First-principles data

1. amorphous TiO2, H on O's site, mean over sites, Fermi level at the valence band's top, against H2 molecules and O2 molecules: DFT (r2SCAN) (remark: the same calculation in HSE06 failed its lab check; a learned potential made the glass) ΔE_f (charge state +1) 1.46 eV, ΔE_f (charge state 0) 4.30 eV, ΔE_f (charge state -1) 7.24 eV